Al5As3Se3 (space group Pmm2) by r2SCAN -> formation energy -0.8 eV per atom
Ba2SrSc2O6 (space group I4/mmm), electrons by HSE06 + spin-orbit coupling -> Seebeck coefficient at 900 K (doping 1e+18 per cm³) -655 μV/K, Seebeck coefficient at 900 K (doping 1e+19 per cm³) -457 μV/K, Seebeck coefficient at 900 K (doping 1e+20 per cm³) -259 μV/K, Seebeck coefficient at 900 K (doping 1e+21 per cm³) -75 μV/K